Computed values

| Compound | Space group | Theory | Result |
|---|---|---|---|
| CaLaLuO2F4 | P3m1 | r2SCAN | bulk elastic modulus 116 GPa |
| tetragonal NbVO4 | I41/a, no. 88 | HSE06 | calculated smallest direct gap 2.78 eV |
| monoclinic LaGeO3Cl | C2/m, no. 12 | r2SCAN | calculated E_gap 4.66 eV |
| tetragonal La2PdAu3As4 | P-4m2, no. 115 | r2SCAN | interband contribution to ε2 at 0.5 eV 53; interband contribution to ε2 at 0.75 eV 39; interband contribution to ε2 at 1 eV 22; interband contribution to ε2 at 1.25 eV 23; interband contribution to ε2 at 1.5 eV 25; interband contribution to ε2 at 2 eV 19 |